First-principles data

formula; symmetry; theory; remark; result
CuAgSi; P6_3/mmc, no. 194; DFT (r2SCAN); -; net magnetic moment per formula unit 0.00 μB
Pt2Si; Fm-3m, no. 225; r2SCAN+rVV10; -; magnetic moment 0.00 μB per formula unit
BaTa2O3(AsO4)2; R32, no. 155; DFT (PBEsol); -; magnetic moment 0.00 μB/formula unit
TmPt3; Pm-3m, no. 221; BLYP; 4f moments left out; magnetic moment per formula unit 0.00 μB
YAcO2Cl2; Pmma, no. 51; DFT (r2SCAN); -; net magnetic moment 0.00 μB/formula unit
KBaCoF6; F-43m, no. 216; r2SCAN+U; -; total magnetic moment 0.00 μB per formula unit
Mo2N3; P-3m1, no. 164; r2SCAN+rVV10; -; total spin moment 0.00 μB/formula unit
Sc2RuSn; F-43m, no. 216; DFT (r2SCAN); -; total magnetic moment 0.00 μB per formula unit
Tl2InCrBr6; P21/c; r2SCAN+U+rVV10; -; net magnetic moment 0.00 μB/formula unit
AgMo2O7; P-42_1m, no. 113; r2SCAN+U; -; total magnetic moment 0.00 μB/formula unit
NaPuF4; P4/mmm; DFT (r2SCAN); -; total magnetic moment 0.00 μB per formula unit
Rb2CeBiSe4; P2/m; r2SCAN+rVV10; -; total magnetic moment per formula unit 0.00 μB
TiVO4; C2/c, no. 15; DFT (r2SCAN); another spin order may be lower; magnetic moment 1.00 μB/formula unit
Cu10In4Ga5AlS20; I-4, no. 82; DFT (r2SCAN); -; net magnetic moment per formula unit 0.00 μB
TiCo5; R32, no. 155; DFT (PBE); "doubtful; another spin order may be lower"; total spin moment 5.34 μB per formula unit
GdAl2Ge2; P-3m1; DFT (PBE); -; total spin moment per formula unit 6.96 μB
rocksalt LaSb; -; DFT (r2SCAN); -; net magnetic moment 0.00 μB/formula unit
Ti5PdSb2; I4/mcm; DFT (PBE); -; net moment per formula unit 0.00 μB
UO2Cl2; Pnma, no. 62; r2SCAN+U; -; total spin moment per formula unit 0.00 μB
Ta4WRe5; R-3m; DFT (PBE); -; total magnetic moment per formula unit 0.00 μB
Sm6Ni20As13; P-6, no. 174; r2SCAN+rVV10; 4f moments left out; magnetic moment 0.00 μB/formula unit
Li3GeAs3Te7; R3, no. 146; DFT (r2SCAN); -; magnetic moment 0.00 μB/formula unit
Sc5Mg2Hf2Ga4B16; R-3m, no. 166; DFT (r2SCAN); -; total spin moment 0.00 μB/formula unit
Ti6Ge; P2_1/m, no. 11; DFT (r2SCAN); -; total magnetic moment 0.00 μB per formula unit